First-principles data

| Formula | Symmetry | Case | Method | Remark | Result |
|---|---|---|---|---|---|
| MoP2 | Cmc2_1, no. 36 | - | DFT-r2SCAN | - | superconducting transition temperature for μ* = 0.10 0.00 K; superconducting transition temperature for μ* = 0.16 0.00 K |
| CoGeNS2 | Pc, no. 7 | - | r²SCAN+rVV10 | the magnetic order is undecided | net spin moment 0.00 μB/atom |
| WNi9Sb2 | P4/mmm | - | DFT-r2SCAN | - | occupation n_5p per Sb atom 3.7; occupied Sb 5p band centre relative to EF -5.38 eV |
| Fe2Gd5B6(01-12) surface | R-3m, no. 166 | Fe termination above 2 B | DFT-r2SCAN | - | vacuum work function 3.59 eV |
| Ta2FeF12 | P-1, no. 2 | - | r²SCAN+U+rVV10 | - | average electron effective mass 12.00 m_0 |
| amorphous Fe0.57Co0.21B0.17C0.05 | - | - | DFT-r2SCAN | a learned potential made the glass | specific heat capacity in the harmonic approximation at 500 K 0.502 J g⁻¹ K⁻¹; specific heat capacity in the harmonic approximation at 600 K 0.512 J g⁻¹ K⁻¹ |
| Ta6Ba3Si4O26 | P-62m, no. 189 | at a temperature of 300 K | DFT-r2SCAN | - | heat capacity at constant volume (Cv) 2.14 MJ/(m³ K); cubic force at classical thermal amplitudes (% of harmonic) 14 |
| C7H9N2NaO6 | P-1, no. 2 | mobile holes (h⁺) | r²SCAN + spin-orbit coupling | The undoped crystal's own electrons and holes change the coefficient by 10 μV/K or more up to 10¹⁸ per cm³ at 900 K, and the second set's often at heavier doping and lower temperature too. Those values hang on the gap, and on giving electrons and holes the same relaxation time. r2SCAN usually makes a gap too narrow. HSE06 gives these bands a gap of 2.17 eV; The holes are so heavy that they may hop rather than move in bands, which the calculation assumes | max. power factor/τ (T = 300 K) 7.2 ×10¹⁰ W/(m K² s); max. power factor/τ (T = 600 K) 11 ×10¹⁰ W/(m K² s); max. power factor/τ (T = 900 K) 13 ×10¹⁰ W/(m K² s) |
| In4Sr | I4/mmm, no. 139 | - | DFT-r2SCAN | - | abs. cross section per particle volume (small sphere in water, 400–700 nm) 10 μm²/μm³; abs. cross section per particle volume (small sphere in water, 700–1350 nm) 4.8 μm²/μm³ |
| amorphous Hf64Si36 oxide | - | - | r²SCAN+rVV10 | a learned potential made the glass; this method failed its lab check; its conductivities tend to be low | Allen–Feldman (AF) thermal conductivity at T = 300 K 0.674 W/m-K; thermal diffusivity (300 K) 0.298 mm²/s |
| FrSbAs2O8 | P-3, no. 147 | - | DFT-r2SCAN | - | energy above the hull (EAH) 0.0 meV atom⁻¹; density 4.93 g/cm^3; formation energy with SOC -1.519 eV per atom |
| HfO2/largely disordered LuPd interface, with 4.5 O/nm² at the interface | - | - | DFT-r2SCAN | a learned potential made the glass | electrode work function (WF) after interface cleavage 3.977 eV |